Within DFT (r2SCAN), Cu₂Ti₃Hf₂ (space group R3m, No. 160) is found to have a bulk modulus of 124 GPa.
Within DFT (r2SCAN), Ru₆Ta₂B (space group Fm3̄m, No. 225) is found to have a bulk modulus of 301 GPa.
Within r2SCAN+rVV10, Cd₂AsBr (space group I4̄2d, No. 122) is found to have a bulk modulus of 37 GPa.
SrNi2(AsO4)2 (space group I41cd) was studied in r2SCAN+U, where its bulk modulus equals 108 GPa.